Computed values

HSE06 gives TlSbO4 (P21/c) (temperature: 300) a component of the lattice thermal conductivity tensor along c at 300 K (DFT-HSE06, BTE) of 8.89 W/mK.